Computed values

We ran HSE06 hybrid DFT on Lu$_4$Sc$_2$C$_3$S$_3$ [C2/c, No. 15] and found that its theoretical VBM–CBM gap is 0.48 eV. We ran r2SCAN+rVV10 on CsAsP2Se7 [C2] and found that its theoretical VBM–CBM gap is 1.54 eV.